Simulation summary

| Formula | Space group | Case | Functional | Median mean free path of heat-carrying phonons [nm] | v_median of heat-carrying phonons [km/s] | Median phonon scattering time for heat-carrying modes [ps] |
|---|---|---|---|---|---|---|
| Sr4PbI4 | C2/m, monoclinic | calculated at 300 K | r2SCAN+rVV10 | 24 | 1.3 | 15 |
| ZnMo2O4 | Fd-3m, cubic | calculated at 600 K | r2SCAN+U | 48 | 3.0 | 14 |
| CuPtF6 | Cc, monoclinic | calculated at 300 K | r2SCAN | 13 | 1.9 | 6.9 |
| Mn3Si2Te6 | P-31c, trigonal | calculated at 600 K | r2SCAN+rVV10 | 12 | 1.9 | 5.3 |
| AgCrO2 | P2/c, monoclinic | calculated at 300 K | r2SCAN+U | 51 | 4.0 | 13 |
| Sr6N2Te3 | R-3c | at 600 K | r2SCAN+rVV10 | 11 | 2.2 | 4.4 |
| TiFeRhAl | F-43m, cubic | calculated at 300 K | r2SCAN | 49 | 3.5 | 17 |
| AlTaO4 | I4_1/a, tetragonal | calculated at 600 K | r2SCAN | 10 | 3.4 | 2.8 |